First-principles data

A (100) slab of Tm2SrS4 (Pnma) (terminated by Sr over S) was studied in r2SCAN, where its γ_surf equals 0.69 J/m^2.
A (10-10) slab of AuPd2RhSc4 (R-3m) (4.0 Å thick) was studied in PET-OMAD-S (machine-learned potential), where its γ_surf equals 1.46 J/m^2.
Within r2SCAN, a (0001) slab of Ca4Ba3H12Cl2 (P-6) is found to have a γ_surf of 0.59 J/m^2.
Within r2SCAN, a (101) slab of marcasite-type chromium diantimonide (terminated by Sb over Cr) is found to have a γ_surf of 0.66 J/m^2.
A (001) slab of CaSr4O5 (I4/m) was studied in r2SCAN+rVV10, where its γ_surf equals 0.77 J/m^2.
The (010) surface of La5Ti5O17 (Pnnm) (ending in O over LaO) was studied in r2SCAN, where its γ_surf equals 0.73 J/m^2.
The (0001) surface of BaZn(BO3)F (P-6) was studied in r2SCAN+rVV10 (remark: may be polar), where its γ_surf equals 1.35 J/m^2.
Within r2SCAN, the (112) surface of LaPd8Cu4 (I4/mmm) is found to have a γ_surf of 1.64 J/m^2.
Within r2SCAN+rVV10, a (001) slab of RuIn31Te16S32 (Cm) (remark: may be polar) is found to have a γ_surf of 0.54 J/m^2.
A (112) slab of Al2Pt7Y (I4/mmm) was studied in r2SCAN+rVV10, where its γ_surf equals 2.17 J/m^2.
A (0001) slab of Pd6Ca2Si (R-3m) (10.1 Å thick) was studied in HSE06 (remark: doubtful: it includes the strain energy of another functional's geometry), where its γ_surf equals 1.16 J/m^2.
A (20-21) slab of Mn6LuGe6 (P6/mmm) was studied in r2SCAN, where its γ_surf equals 1.48 J/m^2.
Within r2SCAN, a (010) slab of AlZr3N (Cmcm) (terminated by a half-occupied layer of Al over 2 Zr) is found to have a γ_surf of 2.13 J/m^2.
Within WC, the (010) surface of Mg4La2PtPd (Amm2) (8.5 Å film) (remark: doubtful: it includes the strain energy of another functional's geometry) is found to have a γ_surf of 1.18 J/m^2.
Within LDA, the (110) surface of TaCo8 (I4/mmm) (10.6 Å film) (remark: doubtful: it includes the strain energy of another functional's geometry) is found to have a γ_surf of 3.60 J/m^2.
A (10-10) slab of CoRe2Ta3Si2B (P-62m) was studied in r2SCAN, where its γ_surf equals 2.61 J/m^2.
The (411) surface of In3GaBi4 (P-43m) was studied in r2SCAN+rVV10 (remark: perhaps lowered by a distortion), where its γ_surf equals 0.50 J/m^2.
A (110) slab of zinc-blende SnGe (terminated by SnGe over SnGe) was studied in r2SCAN, where its γ_surf equals 0.85 J/m^2.
The (100) surface of UPt4Au (F-43m) (ending in half a plane of U over 2 Pt) was studied in r2SCAN, where its γ_surf equals 1.72 J/m^2.
A (11-20) slab of Au2InSb (R-3m) (8.3 Å thick) was studied in PET-OMAD-S (machine-learned potential), where its γ_surf equals 0.49 J/m^2.
Within r2SCAN, the (110) surface of ScF3 (Pm-3m) (ending in half a plane of F over ScF) is found to have a γ_surf of 0.82 J/m^2.
A (111) slab of Ga6AgSr (P4/mmm) was studied in r2SCAN, where its γ_surf equals 0.80 J/m^2.
A (01-12) slab of Ir3NiLa2 (R-3m) (spin polarization neglected) was studied in r2SCAN, where its γ_surf equals 1.54 J/m^2.
A (10-11) slab of SnTe5 (P-3m1) was studied in r2SCAN+rVV10 (remark: perhaps lowered by a distortion), where its γ_surf equals 0.32 J/m^2.
A (111) slab of D03 W3Ta was studied in r2SCAN, where its γ_surf equals 3.81 J/m^2.
Within r2SCAN, a (107) slab of Cu3Zr4 (I4/mmm) is found to have a γ_surf of 1.74 J/m^2.
Within r2SCAN, a (0001) slab of Pd5SbTe4 (R-3m) is found to have a γ_surf of 0.47 J/m^2.
Within rev-vdW-DF2, the (100) surface of Pd7SnGe2 (I4/mmm) (6.0 Å film) (remark: doubtful: it includes the strain energy of another functional's geometry) is found to have a γ_surf of 1.36 J/m^2.
The (100) surface of BaPtP (P213) (ending in P over BaPt) was studied in r2SCAN, where its γ_surf equals 0.77 J/m^2.
A (100) slab of In3Se2S2 (C2/m) was studied in r2SCAN, where its γ_surf equals 0.16 J/m^2.
The (010) surface of Ac3AgS2 (Cmcm) was studied in r2SCAN+rVV10, where its γ_surf equals 0.75 J/m^2.
A (211) slab of PdNi4Zr (F-43m) was studied in r2SCAN, where its γ_surf equals 2.40 J/m^2.